{"compound": "triclinic SrAsO3", "space_group": "P1, No. 1", "method": "DFT (r2SCAN)", "B/G": 2.59, "longitudinal wave speed c_L [km/s]": 4.51, "v_t [km/s]": 2.27, "mean sound velocity v_m [km/s]": 2.55, "Debye temperature θ_D [K]": 297, "lower limit of lattice thermal conductivity [W/mK]": 0.77}
{"compound": "YPSe2S2", "space_group": "P-1", "method": "r2SCAN+rVV10", "electron effective mass m_e* at 16° to [110] [m_e]": 0.57, "electron effective mass m_e* at 16° to [1−10] [m_e]": 0.68, "conduction-band effective mass at 14° from the c axis [m_e]": 5.3}
{"compound": "rhombohedral TmSm3Cs4Se8", "space_group": "R-3m, No. 166", "method": "r2SCAN+rVV10", "mean atomic volume [Å^3/atom]": 32.6}
{"compound": "tetragonal Au2AgBa2", "space_group": "P4/mbm, No. 127", "method": "DFT (r2SCAN)", "electronic DOS at the Fermi energy [per eV per atom]": 0.51}